Simulation summary

Q: What does r2SCAN+U give for Be3Mn4Ge3O12Se in P-43n?
A: The zz component of the O electric-field-gradient tensor in its principal axis system is 8.29 ×10²¹ V/m², the electric field gradient asymmetry η at the oxygen nucleus is 0.69, the O quadrupolar coupling constant C_Q (absolute value) is 5.13 MHz, the highest O NQR frequency is 1.43 MHz, the zz component of the Se electric-field-gradient tensor in its principal axis system is 0.138 ×10²¹ V/m² and the electric field gradient asymmetry η at the selenium nucleus is 0.02.

Task: estimate the DFT (r2SCAN) result for cubic Fe₅Co₃ in #229.
Answer: unscreened Drude plasma energy 6.07 eV, position of the lowest plasmon resonance 6.96 eV, Q_LSP (−ε′/ε″) at 633 nm 0.03, absorptance averaged over the solar spectrum in the opaque limit 38 %, daylight transmittance of a 10 nm film 24 % and average imaginary part of the interband relative permittivity (800–2500 nm) 29

Task: estimate the r2SCAN with HSE06 band edges result for S on N's site in CaCN2 in R-3m.
Answer: zero-phonon line (ZPL) for hole capture at q = 0 2.66 eV, reorganisation energy λ for hole capture by a centre of charge 0 1.90 eV, mean energy of the phonons coupled to hole capture by a centre of charge 0 72 meV, S (Huang–Rhys, lower bound) for h⁺ capture at q = 0 26.3 and crossing-point barrier for nonradiative multiphonon hole capture by the center in charge state 0 0.08 eV

Task: estimate the r2SCAN+rVV10 result for tetragonal ZnSnAs₂(101) on orthorhombic Zn₂SnO₄(001) [spinel (100)].
Answer: minimum interfacial distance 1.91 Å

Task: estimate the r2SCAN+rVV10 result for amorphous As50Te42Se8 (remark: a learned potential made the glass; this method failed its lab check; its conductivities tend to be low).
Answer: vibrational thermal conductivity at 100 K in the Allen–Feldman model 0.126 W/(m·K), vibrational thermal conductivity at 150 K in the Allen–Feldman model 0.131 W/(m·K), vibrational thermal conductivity at 200 K in the Allen–Feldman model 0.133 W/(m·K), vibrational thermal conductivity at 250 K in the Allen–Feldman model 0.134 W/(m·K), vibrational thermal conductivity at 400 K in the Allen–Feldman model 0.135 W/(m·K) and vibrational thermal conductivity at 500 K in the Allen–Feldman model 0.136 W/(m·K)

Task: estimate the hybrid DFT (HSE06) result for monoclinic Zn₂CrF₆ in #14.
Answer: largest magnitude of the magnetisation integrated over one Cr-centred atomic sphere 3.14 Bohr magnetons

Q: What does DFT (r2SCAN) give for a neutral Si vacancy (site 1 of 2) in NaPd3Si2 in Imm2 (36-atom cell)?
A: The electronic density of states near the Fermi level (within about 0.4 eV) is 0.266 states/eV per atom.

Task: estimate the DFT (r2SCAN) result for ZrFeCo2 in R-3m.
Answer: V/N 13.7 Å³/atom